Computed values

When Y2ScInS6 in R3 is calculated with r²SCAN, the average on-site force constant of Y is 130 N/m, the average on-site force constant of Sc is 120 N/m, the average on-site force constant of In is 105 N/m and the average on-site force constant of S is 107 N/m.

When I4/mcm Ir3Si(001) on I41/amd TiO2(112) is calculated with r²SCAN+rVV10 with HSE06 band edges (remark: this method failed a lab check: a barrier's change between two metals on one substrate), the electron injection barrier is 0.28 eV and the hole injection barrier is 3.32 eV.